At the MACE-MPA-0 (machine-learned potential) level, Cd4HgTe5 (space group R3m) shows a volume of the conventional unit cell (hexagonal axes) of 1106 Å³, a number of formula units Z of 3 and a volume per atom of 36.87 Å³.
According to r2SCAN, AgSn2As3 (space group Cc) has a volume of the conventional unit cell (24 atoms) of 666.2 Å³ and a volume per atom of 27.76 Å³.
According to MACE-MPA-0 (machine-learned potential), RbLiTa2O6 (space group R32) has a volume of the conventional unit cell (hexagonal axes) of 383.7 Å³, a number of formula units Z of 3 and a volume per atom of 12.79 Å³.
At the PBEsol level, MnFeCoNi9 (space group P4mm) shows a volume of the conventional unit cell (12 atoms) of 127.4 Å³ and a volume per atom of 10.61 Å³.
At the r2SCAN+rVV10 level, Fe4Ga3 (space group I4/mmm) shows a volume of the conventional unit cell of 178.7 Å³ and a number of atoms in the cell of 14.
According to PET-OMat-S (machine-learned potential), CsRb4Cl5 (space group Immm) has a volume of the conventional unit cell of 779.8 Å³ and a number of formula units Z of 2.
At the SG4 level, Y3Si (space group R-3m) shows a volume of the conventional unit cell (hexagonal axes) of 335.6 Å³ and a number of formula units Z of 3.
At the r2SCAN+U+rVV10 level, Cu3(SeO3)2Br2 (space group C2/m) shows a volume of the conventional unit cell of 418.3 Å³, a number of atoms in the cell of 26 and a volume per atom of 16.09 Å³.
At the r2SCAN+U level, SrCrF4 (space group I4/mcm) shows a volume of the conventional unit cell (Z = 4) of 351.8 Å³.
At the PBE level, ScWC2 (space group P6_3/mmc) shows a volume of the conventional unit cell of 89.12 Å³ and a number of formula units Z of 2.
At the Hartree-Fock level, Ga2AlBP4 (space group P3m1) shows a volume of the conventional unit cell of 152.3 Å³, a number of atoms in the cell of 8 and a volume per atom of 19.04 Å³.
At the PBEsol level, GaAlSb2 (space group Cm) shows a volume of the conventional unit cell of 694.9 Å³ and a number of atoms in the cell of 24.
According to PET-OMAD-S (machine-learned potential), elemental silver has a volume of the conventional unit cell of 66.40 Å³, a number of atoms in the cell of 4 and a volume per atom of 16.60 Å³.
At the PBEsol level, SnP3 (space group R-3m) shows a volume of the conventional unit cell (hexagonal axes, 24 atoms) of 483.9 Å³ and a volume per atom of 20.16 Å³.
At the r2SCAN level, CaPdF6 (space group Fm-3m) shows a volume of the conventional unit cell of 568.3 Å³ and a number of formula units Z of 4.
At the PET-OMat-S (machine-learned potential) level, ordered Hf0.5Ti0.5S2 (space group Pc) shows a volume of the conventional unit cell of 224.8 Å³ and a number of atoms in the cell of 12.
According to PBEsol, Zn2InGaAl2O8 (space group C2/m) has a volume of the conventional unit cell of 294.4 Å³ and a number of formula units Z of 2.
At the r2SCAN level, Hf5Zn (space group P-62m) shows a volume of the conventional unit cell of 125.7 Å³, a number of formula units Z of 1 and a volume per atom of 20.95 Å³.
At the r2SCAN level, Sr2MnO3S (space group P4/nmm) shows a volume of the conventional unit cell (Z = 2) of 209.4 Å³ and a volume per atom of 14.96 Å³.
At the HSE06 level, Cu2CdGeSSe3 (space group Cm) shows a volume of the conventional unit cell of 360.4 Å³, a number of atoms in the cell of 16 and a volume per atom of 22.52 Å³.
At the PET-MAD-S 1.6 (machine-learned potential) level, hexagonal copper monosulfide shows a volume of the conventional unit cell of 201.4 Å³, a number of atoms in the cell of 12 and a volume per atom of 16.79 Å³.
According to r2SCAN, Sr4HfSiO8 (space group Cmmm) has a volume of the conventional unit cell (Z = 2) of 374.4 Å³.
At the r2SCAN level, magnesium tetrafluoroborate (space group P4/nnc) shows a volume of the conventional unit cell (22 atoms) of 249.9 Å³ and a volume per atom of 11.36 Å³.
According to r2SCAN, VMn2Co3Ge2Si (space group Amm2) has a volume of the conventional unit cell (Z = 2) of 229.1 Å³ and a volume per atom of 12.73 Å³.
At the r2SCAN+rVV10 level, Cr2VTe4 (space group C2/m) shows a volume of the conventional unit cell of 343.6 Å³, a number of atoms in the cell of 14 and a volume per atom of 24.54 Å³.
At the r2SCAN level, CdGeN2 (space group Pna21) shows a volume of the conventional unit cell (16 atoms) of 210.7 Å³.
At the rev-vdW-DF2 level, AlBN2 (space group Cm) shows a volume of the conventional unit cell of 72.76 Å³ and a number of formula units Z of 2.
At the PBE level, ferroelectric LiTaO3 (space group R3c) shows a volume of the conventional unit cell (hexagonal axes) of 325.0 Å³ and a number of formula units Z of 6.
At the rVV10 level, Ta2WSnTe8 (space group P3m1) shows a volume of the conventional unit cell (Z = 1) of 347.9 Å³.
According to OFR2, manganese diboride (space group P6_3/mmc) (remark: doubtful) has a volume of the conventional unit cell of 91.41 Å³ and a number of formula units Z of 4.
According to vdW-DF-C09, InF3 (space group Pm-3m) has a volume of the conventional unit cell of 72.93 Å³ and a number of atoms in the cell of 4.
According to r2SCAN, Y2Ru3Al (space group R-3m) has a volume of the conventional unit cell (hexagonal axes, Z = 3) of 324.2 Å³.